First-principles data

With r2SCAN+rVV10 with HSE06 band edges, we obtain for the sulfur self-interstitial in Ge3SeS2 (P21/m) (under the most favorable growth conditions for the defect) (remark: further charges may be stable) a defect formation energy of the 0 charge state for E_F at the valence band edge of 1.30 eV and a defect formation energy of the -2 charge state for E_F at the valence band edge of 2.74 eV.
Calculations on an oxygen monovacancy in lead titanium oxide (C2/c) (Wyckoff position 8f (0.1, 0.32, 0.42), at the chemical potential limit most favorable to the defect) with r2SCAN with HSE06 band edges (remark: further charges may be stable) yield a defect formation energy of the +2 charge state for E_F at the valence band edge of -3.43 eV, a defect formation energy of the +1 charge state for E_F at the valence band edge of -0.36 eV and a defect formation energy of the 0 charge state for E_F at the valence band edge of 2.52 eV.
With r2SCAN with HSE06 band edges, we obtain for a chlorine-on-oxygen substitution in zinc(II) oxide (P63mc) (2b site (1/3, 2/3, 0.29), under the growth conditions most favorable for the defect) (remark: further charges may be stable) a defect formation energy of the +1 charge state for E_F at the valence band edge of -1.54 eV.
Calculations on a lead-on-bismuth substitution in Bi3AcS6 (P21/m) (2e site at (0.06, 0.25, 0.16), most favorable growth conditions for the defect) with r2SCAN+rVV10 with HSE06 band edges yield a defect formation energy of the -1 charge state for E_F at the valence band edge of 1.33 eV.
Calculations on F vacancy in LaSeF (P63/mmc) (in the growth that favours it most) with r2SCAN with HSE06 band edges yield a defect formation energy of the +1 charge state for E_F at the valence band edge of -2.24 eV and a defect formation energy of the 0 charge state for E_F at the valence band edge of 0.28 eV.
Calculations on the phosphorus self-interstitial in ordered GaSb0.5P0.5 (I-42d) (under the most favorable growth conditions for the defect) with r2SCAN with HSE06 band edges yield a defect formation energy of the +1 charge state for E_F at the valence band edge of 2.69 eV, a defect formation energy of the 0 charge state for E_F at the valence band edge of 3.19 eV and a defect formation energy of the -1 charge state for E_F at the valence band edge of 3.85 eV.
With r2SCAN with HSE06 band edges, we obtain for an antimony-on-bismuth substitution in half-Heusler BiCoZr (under the most favorable growth conditions for the defect) a defect formation energy of the 0 charge state for E_F at the valence band edge of -0.06 eV.
Calculations on a nitrogen monovacancy in trimagnesium dinitride (Ia-3) (Wyckoff 8a (0, 0, 0), at the chemical potential limit that most favors the defect) with r2SCAN with HSE06 band edges yield a defect formation energy of the +3 charge state for E_F at the valence band edge of -2.48 eV, a defect formation energy of the +2 charge state for E_F at the valence band edge of -2.19 eV, a defect formation energy of the +1 charge state for E_F at the valence band edge of -1.10 eV and a defect formation energy of the 0 charge state for E_F at the valence band edge of 1.62 eV.
With r2SCAN with HSE06 band edges, we obtain for the oxygen self-interstitial in ordered Hf0.75Ti0.25O2 (I-42m) (under the most favorable growth conditions for the defect) a defect formation energy of the +3 charge state for E_F at the valence band edge of -0.10 eV, a defect formation energy of the +1 charge state for E_F at the valence band edge of 2.06 eV, a defect formation energy of the 0 charge state for E_F at the valence band edge of 2.94 eV, a defect formation energy of the -1 charge state for E_F at the valence band edge of 5.51 eV and a defect formation energy of the -2 charge state for E_F at the valence band edge of 7.72 eV.
Calculations on a magnesium antisite on the zinc site in ordered Mg0.75Zn0.25S (P-43m) (under the most favorable growth conditions for the defect) with r2SCAN with HSE06 band edges yield a defect formation energy of the +2 charge state for E_F at the valence band edge of 0.54 eV, a defect formation energy of the 0 charge state for E_F at the valence band edge of -0.05 eV and a defect formation energy of the -1 charge state for E_F at the valence band edge of 4.93 eV.
With r2SCAN with HSE06 band edges, we obtain for hydrogen in an interstitial position in Hf2ON2 (I4/mmm) (under the most favorable growth conditions for the defect) a defect formation energy of the +1 charge state for E_F at the valence band edge of -0.37 eV and a defect formation energy of the -1 charge state for E_F at the valence band edge of 4.25 eV.
With r2SCAN with HSE06 band edges, we obtain for a tin antisite on the barium site in Sn3Ba2O8 (C2/m) (under the most favorable growth conditions for the defect) (remark: further charges may be stable) a defect formation energy of the +2 charge state for E_F at the valence band edge of -3.19 eV, a defect formation energy of the +1 charge state for E_F at the valence band edge of -1.46 eV and a defect formation energy of the 0 charge state for E_F at the valence band edge of 0.21 eV.